We ran optB86b-vdW on TeI (tellurium monoiodide) (R-3m, no. 166) and found that its total spin moment is 0.00 μB per formula unit. When Sr9Cu2Zn4O14 (C2/m, no. 12) is calculated with r2SCAN, the magnetic moment is 0.00 μB per formula unit. We ran r2SCAN on Ta4Nb3Cr (P4/mmm) and found that its net moment is 0.00 μB/formula unit. We ran r2SCAN on Sc11Nb3O24 (P1, no. 1) and found that its net moment is 0.00 μB/formula unit. We ran r2SCAN+rVV10 on B2 CaCd and found that its net moment is 0.00 μB/formula unit. When BaMg2F6 (P4/mmm) is calculated with r2SCAN, the net magnetic moment is 0.00 μB per formula unit. We ran r2SCAN on Ta2V4In3C3 (C2/c, no. 15) and found that its net moment is 0.00 μB/formula unit. When Rb2TiO3 (rubidium metatitanate) (P21/m, no. 11) is calculated with r2SCAN, the net magnetic moment is 0.00 μB per formula unit. We ran LDA on MoZrVS6 (P3m1, no. 156) (remark: another spin order may be lower) and found that its total spin moment is 0.89 μB per formula unit. When Sc2CoNbO6 (C2/m, no. 12) is calculated with PBE (remark: another spin order may be lower), the total magnetic moment is 2.0 μB per formula unit. We ran r2SCAN on RuTe2 (ruthenium ditelluride) (Pa-3, no. 205) and found that its magnetic moment is 0.00 μB per formula unit. We ran HSE06 on In2SeS (R3m, no. 160) and found that its total spin moment is 0.00 μB per formula unit. When full-Heusler Co2MnSi is calculated with optB88-vdW, the magnetic moment per formula unit is 5.0 μB. When Li2AlRhO4 (C2/m, no. 12) is calculated with r2SCAN, the magnetic moment is 0.00 μB per formula unit. When GeSi2Te4SeS (I212121, no. 24) is calculated with r2SCAN+rVV10, the total spin moment is 0.00 μB/formula unit. We ran r2SCAN on cohenite (iron carbide) and found that its total magnetic moment per formula unit is 5.6 μB.